1. Hf2Ru in P4/mmm, (101) surface, 12.3 Å film: HSE06 calculated bandgap energy 0.00 eV
2. (101)-oriented tetragonal Al16Pd3Y4 surface in P4/mmm: r2SCAN work function Φ 4.15 eV
3. Li2PdP2O7 in Imma, at 600 K: r2SCAN frequency below which phonons contribute 50% of κL in 100 nm grains 62 1/cm, frequency below which phonons contribute 90% of κL in 100 nm grains 284 1/cm
4. monoclinic LiSbO2 in P2_1/c: r2SCAN+rVV10 in-plane me* 0.75 mₑ, electron effective mass for density of states calculations 3.4 mₑ, effective density of states in the conduction band at room temperature 1.6e+20 cm^-3, energy distance from the lowest conduction band to the next 0.00 eV, mh* 4.4 mₑ, in-plane hole effective mass 7.9 mₑ
5. MgZn2F6 in P42/mnm: r2SCAN calculated lowest direct bandgap 5.48 eV
6. triclinic TaMnO3F in P-1: r2SCAN+U Vzz(Mn) -9.02 ×10²¹ V/m², ηQ(Mn) 0.59, modulus of the manganese nuclear quadrupole coupling e²Qq/h 72.0 MHz, highest pure quadrupole resonance frequency of manganese 20.4 MHz, Vzz(Ta) 13.1 ×10²¹ V/m², ηQ(Ta) 0.19
7. Ta3TeIBr6 in P3m1: HSE06 calculated lowest direct bandgap 1.46 eV, calculated electronic band gap Eg with SOC included 1.46 eV, calculated min. direct gap (incl. SOC) 1.46 eV
8. rhombohedral Al4NiLaGe2 in R-3m: optPBE-vdW formation energy -0.55 eV per atom
9. monoclinic Ge4SiSe6 in Cc: HSE06 calculated lowest direct bandgap 1.82 eV, calculated electronic band gap Eg with SOC included 1.62 eV
10. orthorhombic CuMnSb2 in Amm2: r2SCAN interband ε2 at 3 eV 15, interband ε2 at 5 eV 7.6
11. monoclinic ZnTa2P6O21 in P2_1/c: r2SCAN hole effective mass along the b axis 9.4 mₑ, mh* (11° from a) 21 mₑ
12. cubic Ir2Lu2O7 in Fd-3m: r2SCAN calculated bandgap energy 0.00 eV
13. rhombohedral PuInNa2I6 in R3: r2SCAN+rVV10 unsigned on-site spin magnetic moment (Pu, w/ SOC) 4.77 Bohr magnetons, net μ_spin (SOC) 4.87 μB per formula unit
14. zinc-blende indium phosphide in F-43m, n-type carriers: r2SCAN + spin-orbit coupling S (300 K, doping 1e+18 cm⁻³) -183 μV/K, S (300 K, doping 1e+19 cm⁻³) -58 μV/K
15. monoclinic ZrTl2S3 in P2_1/m: HSE06 + spin-orbit coupling ratio of electrical conductivity to relaxation time along the highest-conductivity axis at 900 K without doping 0.0040 ×10¹⁸ per Ω m s, σ2/τ (undoped, 900 K) 0.0028 ×10¹⁸ per Ω m s, smallest principal value of intrinsic σ/τ at 900 K 0.0011 ×10¹⁸ per Ω m s
16. monoclinic ZnCd3Mg2O6 in C2: r2SCAN+D3(BJ) formation energy -1.71 eV per atom
17. anatase TiO2 in I41/amd, Fe on Ti's site: r2SCAN with HSE06 band edges (remark: further charges may be stable) emission FWHM at room temperature for electron capture in charge state 0 0.70 eV
18. orthorhombic ZnBaGeSe4 in Ama2, at 300 kelvin: r2SCAN+rVV10 median speed of the phonons responsible for heat conduction along the hardest heat-flow direction 1.3 km/s, median relaxation time of heat-carrying phonons along the lowest-κ direction 24 ps
19. Sc5Mg6Zr in Cmmm: r2SCAN Vzz(Zr) -1.13 ×10²¹ V/m², ηQ(Zr) 0.76, modulus of the zirconium nuclear quadrupole coupling e²Qq/h 4.79 MHz, highest pure quadrupole resonance frequency of zirconium 1.32 MHz
20. Sr3Ru2O7 in I4/mmm, -1% biaxial strain in the (110) plane: PBEsol net magnetization 0.30 Bohr magnetons per atom
21. tetragonal Li2GeMoN4 in I-4, +1% biaxial strain parallel to (001): PET-OMAD-S (machine-learned potential) lowest Γ-point phonon frequency excluding acoustic modes (imaginary reported as negative) 241.0 1/cm
22. rhombohedral Zn2Cd2KP3 in R-3m: r2SCAN electron effective mass for density of states calculations 0.12 mₑ, effective density of states in the conduction band at room temperature 1.1e+18 cm^-3, energy distance from the lowest conduction band to the next 0.70 eV, mh* 0.62 mₑ, valence band DOS mass 1.6 mₑ, effective density of states in the valence band at room temperature 5.2e+19 cm^-3
23. Y2Pt2Ga in Immm: r2SCAN rigidity modulus 40.0 GPa, Young's modulus 108 GPa, Poisson coefficient 0.35, crystallographic density Dx 10.3 g/cm^3, bulk modulus 121 GPa, universal anisotropy index (5G_V/GR + KV/KR − 6) 0.92
24. gamma-sodium aluminate: r2SCAN (remark: signs depend on the cell's orientation) ionic part of the EO coefficient r41 -0.14 pm/V